formula & symmetry & theory & result \\
\hline
Pd3PtGe2 & Ibam & DFT (r2SCAN) & germanium 4p occupation number per atom 2.7; occupied Ge 4p band centre relative to EF -4.64 eV \\
MgNi6P4 & P-6m2 & DFT (r2SCAN) & nickel 3d occupation number per atom 8.8; occupied Ni 3d band centre relative to EF -2.72 eV; phosphorus 3p occupation number per atom 4.0; occupied P 3p band centre relative to EF -5.39 eV \\
Sr2BiGaO6 & P21/c & DFT (r2SCAN) & bismuth 6s occupation number per atom 1.0; centroid of the occupied Bi 6s PDOS (E_VBM = 0) -8.77 eV; bismuth 6p occupation number per atom 1.1; centroid of the occupied Bi 6p PDOS (E_VBM = 0) -3.92 eV; gallium 4s occupation number per atom 0.5; centroid of the occupied Ga 4s PDOS (E_VBM = 0) -5.88 eV \\
MgCu5Zn7 & Imm2 & DFT (r2SCAN) & copper 3d occupation number per atom 9.8; occupied Cu 3d band centre relative to EF -3.40 eV; zinc 3d occupation number per atom 10; occupied Zn 3d band centre relative to EF -7.67 eV \\
Tl2Ca2USe6 & C2/m & r2SCAN+rVV10 & thallium 6s occupation number per atom 1.9; centroid of the occupied Tl 6s PDOS (E_VBM = 0) -3.86 eV; thallium 6p occupation number per atom 1.0; uranium 6d occupation number per atom 2.9; uranium 5f occupation number per atom 2.8; centroid of the occupied U 5f PDOS (E_VBM = 0) -0.88 eV \\
FeNi2Pd9 & P4/mmm & DFT (r2SCAN) & iron 3d occupation number per atom 6.3; occupied Fe 3d band centre relative to EF -4.06 eV; nickel 3d occupation number per atom 8.7; occupied Ni 3d band centre relative to EF -1.88 eV; palladium 4d occupation number per atom 9.3; occupied Pd 4d band centre relative to EF -2.93 eV \\
K3AgCr2O8 & P-3m1 & DFT (r2SCAN) & oxygen 2p occupation number per atom 4.8; centroid of the occupied O 2p PDOS (E_VBM = 0) -2.67 eV \\
Ti4C2SbS & P-6m2 & DFT (r2SCAN) & titanium 3d occupation number per atom 2.9; occupied Ti 3d band centre relative to EF -2.91 eV; carbon 2p occupation number per atom 3.4; occupied C 2p band centre relative to EF -3.67 eV; antimony 5s occupation number per atom 1.6; occupied Sb 5s band centre relative to EF -10.18 eV \\
RbTlCeCl6 & P-31c & r2SCAN+rVV10 & rubidium 4p occupation number per atom 6.0; centroid of the occupied Rb 4p PDOS (E_VBM = 0) -8.89 eV; thallium 6s occupation number per atom 1.9; centroid of the occupied Tl 6s PDOS (E_VBM = 0) -2.79 eV; thallium 6p occupation number per atom 0.7; cerium 5d occupation number per atom 2.0 \\
Y4Pd2Ga5 & P2/m & DFT (r2SCAN) & gallium 4p occupation number per atom 2.2; occupied Ga 4p band centre relative to EF -2.42 eV \\
Sr2CaNpO6 & P21/c & r2SCAN+U & neptunium 6d occupation number per atom 1.7; centroid of the occupied Np 6d PDOS (E_VBM = 0) -2.84 eV; neptunium 5f occupation number per atom 3.6; centroid of the occupied Np 5f PDOS (E_VBM = 0) -1.12 eV; oxygen 2p occupation number per atom 4.9; centroid of the occupied O 2p PDOS (E_VBM = 0) -1.65 eV \\
arsenous iodide & R-3 & r2SCAN+rVV10 & arsenic 4s occupation number per atom 2.0; centroid of the occupied As 4s PDOS (E_VBM = 0) -10.03 eV; arsenic 4p occupation number per atom 2.7; iodine 5p occupation number per atom 5.1; centroid of the occupied I 5p PDOS (E_VBM = 0) -1.56 eV \\
LiCa2CuN2 & P42/mnm & DFT (r2SCAN) & copper 3d occupation number per atom 9.5; centroid of the occupied Cu 3d PDOS (E_VBM = 0) -2.47 eV; nitrogen 2p occupation number per atom 4.8; centroid of the occupied N 2p PDOS (E_VBM = 0) -1.92 eV \\
Mg3Pt12Sb & P4/mmm & DFT (r2SCAN) & platinum 5d occupation number per atom 9.1; occupied Pt 5d band centre relative to EF -3.34 eV; antimony 5s occupation number per atom 1.7; occupied Sb 5s band centre relative to EF -9.96 eV; antimony 5p occupation number per atom 3.0; occupied Sb 5p band centre relative to EF -5.79 eV \\
Rb2(H6TeO6)(SO4) & P21/c & DFT (r2SCAN) & rubidium 4p occupation number per atom 6.0; centroid of the occupied Rb 4p PDOS (E_VBM = 0) -8.04 eV; hydrogen 1s occupation number per atom 0.3; centroid of the occupied H 1s PDOS (E_VBM = 0) -6.30 eV; tellurium 5s occupation number per atom 0.8; centroid of the occupied Te 5s PDOS (E_VBM = 0) -10.51 eV \\
Ti6RhGa5 & Immm & DFT (r2SCAN) & titanium 3d occupation number per atom 2.9; occupied Ti 3d band centre relative to EF -1.71 eV; rhodium 4d occupation number per atom 8.2; occupied Rh 4d band centre relative to EF -3.05 eV; gallium 4s occupation number per atom 1.1; occupied Ga 4s band centre relative to EF -7.05 eV \\